Calculated properties

Sr-Pt-Ga compound SrPtGa (P2₁3) by DFT (r2SCAN) -> elastic tensor component C11 76.0 GPa, elastic tensor component C12 58.4 GPa, elastic tensor component C44 16.9 GPa
HP1-SiS2 (P21/c), +2.4% uniaxial strain along [010], other dimensions held by rVV10 -> minimum optical phonon frequency ω_min at the Γ point (imaginary modes negative) 77.73 cm^-1
tetragonal InGaP₂(100) [zincblende (110)]/cubic RuSi(110) interface by r2SCAN+rVV10 with HSE06 band edges -> hole barrier from InGaP₂ into RuSi -0.72 eV, electron barrier from RuSi into InGaP₂ 0.37 eV
tetragonal InGaAs₂(112) [zincblende (110)]/tetragonal AlGaAs₂(112) [zincblende (110)] interface, lattice match 2 by r2SCAN+rVV10 with HSE06 band edges (remark: not checked against measurements) -> hole barrier from InGaAs₂ into AlGaAs₂ 0.41 eV, electron barrier from AlGaAs₂ into InGaAs₂ -0.78 eV
MnLaSbO₆ (P312) by Boltzmann equation in r2SCAN (remark: without scattering by spins) -> anisotropy factor κ_lat(max)/κ_lat(min) at T = 300 K from the BTE with the r2SCAN meta-GGA 1.24, r2SCAN BTE phonon thermal conductivity κph in the direction of poorest heat conduction at 300 K 6.99 W/(m K), avg. lattice thermal conductivity (LTC) at 300 K with the r2SCAN meta-GGA 8.13 W/(m K)
LiInP2O7 (P21) by DFT (r2SCAN) -> elastic tensor component C44 49.0 GPa, elastic tensor component C55 35.1 GPa, elastic tensor component C66 55.3 GPa, elastic tensor component C15 -25.6 GPa, elastic tensor component C25 -23.3 GPa, elastic tensor component C35 -20.6 GPa
CsGeICl₂ (Cm) by r2SCAN+rVV10 shifted to the HSE06 gap -> calculated absorption edge offset above Eg 0.01 eV, photon energy at which the direct absorption coefficient reaches 10 μm⁻¹ 1.96 eV, ideal solar cell efficiency η (thickness L = 0.5 μm, direct absorption) 32.5 %
y-Y₂Si₂O₇, at T = 600 K by DFT (r2SCAN) -> phonon frequency below which 50% of the heat is carried 68 cm^-1, phonon frequency below which 90% of the heat is carried 195 cm^-1
K2TcN3 (Cmcm) by r2SCAN+SOC -> valence-band spin-splitting energy 0.00 meV, α (VB spin splitting) 0.00 eV Å, conduction-electron spin splitting 0.00 meV, spin-splitting parameter α of the conduction band 0.00 eV Å
yttrium nickel rhodium silicide (Y₂NiRh₂Si₃) (Amm2) by DFT (r2SCAN) -> spectral reflectance R(λ) at 450 nm 42 %, spectral reflectance R(λ) at 550 nm 50 %, spectral reflectance R(λ) at 633 nm 53 %, spectral reflectance R(λ) at 650 nm 54 %
rubidium yttrium sulfide (RbYS₂) (R-3m), vacant Y site (Va_{Y}) by r2SCAN+rVV10 with HSE06 band edges (remark: further charges may be stable) -> 0–0 transition energy for electron capture starting from charge state -2 1.58 eV, E_rel (e⁻ capture at q = -2) 0.52 eV, average vibrational quantum for electron capture by a centre of charge -2 25 meV, lower-bound Huang-Rhys factor for capture of an electron by the defect with charge -2 21.1, classical barrier for nonradiative electron capture in the -2 charge state 0.53 eV, emission maximum assuming radiative electron capture by a center of charge -2 1.06 eV
scandium neptunium oxide (Sc₄Np₄O₁₁) (Pm) by DFT (r2SCAN) -> energy offset ΔE to the next same-spin valence band 0.37 eV